Co2LaMgSb2 (space group P-3m1) by r²SCAN => cell volume V 119.4 Å³, number of formula units Z 1
LiBa3Ru (space group P63/mmc) by r2SCAN+rVV10 => volume of the unit cell (10 atoms) 397.0 Å³, volume per atom 39.70 Å³
MnIn3Mg2S8 (space group R-3m) by SevenNet-l3i5 (machine-learned potential) => volume of the unit cell (hexagonal axes, Z = 3) 930.5 Å³
Fe6GaSi (space group P-6m2) by PBEsol => unit cell volume 89.59 Å³, number of atoms in the cell 8
Ca3GaAlGe2 (space group Imm2) by r²SCAN => unit-cell volume (14 atoms) 340.9 Å³, volume per atom 24.35 Å³
Mg2CuAlSe4 (space group I-42m) by r²SCAN => conventional cell volume (16 atoms) 382.3 Å³, volume per atom 23.89 Å³
Tl2Te3 (space group Cc) by r2SCAN+D3 (remark: D3 may have made this false) => unit-cell volume (Z = 4) 733.8 Å³, volume per atom 36.69 Å³
Hf2OCl5 (space group I4/mmm) by WC => conventional cell volume 425.4 Å³, number of formula units Z 2, volume per atom 26.59 Å³
VU2Na3S6 (space group C2/m) by r²SCAN => unit-cell volume (24 atoms) 529.4 Å³
VBe2O4 (space group Cmce) by r2SCAN+U => cell volume 226.8 Å³, number of formula units Z 4
CuEuSF (space group P4/nmm) by SevenNet-l3i5 (machine-learned potential) => volume of the unit cell (8 atoms) 133.1 Å³
CoBa2O4 (space group Pnma) by HSE06 => unit-cell volume (Z = 4) 473.2 Å³
InSc6YN8 (space group Cmmm) by PET-MAD-S 1.6 (machine-learned potential) => unit-cell volume 381.3 Å³, number of atoms in the cell 32
Ti4AsSe5 (space group C2/m) by r²SCAN => conventional cell volume 409.2 Å³, number of atoms in the cell 20
In2S3 (space group R-3c) by r²SCAN => unit cell volume (hexagonal axes, Z = 6) 669.1 Å³
Zr4O2SbS (space group P-6m2) by SevenNet-0 (machine-learned potential) => cell volume 126.6 Å³, number of atoms in the cell 8
ZnHgCd2Te4 (space group P3m1) by Stillinger-Weber (force field) => volume of the unit cell 258.9 Å³, number of formula units Z 1, volume per atom 32.37 Å³
Cd3Mg2Se2Te3 (space group Cm) by r²SCAN => volume of the unit cell 631.6 Å³, number of formula units Z 2, volume per atom 31.58 Å³
Rh2Cu3 (space group R-3m) by PBEsol => unit cell volume (hexagonal axes, 15 atoms) 186.0 Å³
rocksalt PbSe by PBEsol => conventional cell volume 226.3 Å³, number of atoms in the cell 8, volume per atom 28.29 Å³
La2GdO4Cl (space group P4/mmm) by SevenNet-l3i5 (machine-learned potential) => conventional cell volume 153.8 Å³, number of atoms in the cell 8, volume per atom 19.22 Å³
SnAs2O5 (space group C2/c) by r²SCAN => conventional cell volume 441.0 Å³, number of atoms in the cell 32
Ru2ZrBa3O9 (space group P63/mmc) by PET-OMAD-S (machine-learned potential) => unit cell volume (Z = 2) 408.9 Å³, volume per atom 13.63 Å³
BiSbSeTe2 (space group R3m) by PET-MAD-S 1.6+D3(BJ) (machine-learned potential) => conventional cell volume (hexagonal axes, Z = 3) 476.2 Å³
SrCaZnN2 (space group I4mm) by HSE06 => unit cell volume 176.5 Å³, number of formula units Z 2, volume per atom 17.65 Å³
MgO (space group R-3m) by r²SCAN => conventional cell volume (hexagonal axes, 42 atoms) 391.9 Å³
SnSc4SbTe2 (space group P2/m) by HSE06 => volume of the unit cell 203.1 Å³, number of atoms in the cell 8, volume per atom 25.38 Å³
Al19Ga5Fe7 (space group R-3) by r²SCAN => conventional cell volume (hexagonal axes) 1300 Å³, number of formula units Z 3
Cu4AgPt2Ru (space group R-3m) by SevenNet-0 (machine-learned potential) => cell volume V (hexagonal axes, Z = 3) 328.9 Å³
In2Cu2PtCoZr2 (space group P-4m2) by PBEsol => unit cell volume 129.2 Å³, number of formula units Z 1
Ga3As2Sb (space group Imm2) by PET-OMat-S (machine-learned potential) => unit-cell volume (Z = 2) 309.4 Å³
SnZrPb2O6 (space group P4mm) by PET-MAD-S 1.6 (machine-learned potential) => conventional cell volume (10 atoms) 141.8 Å³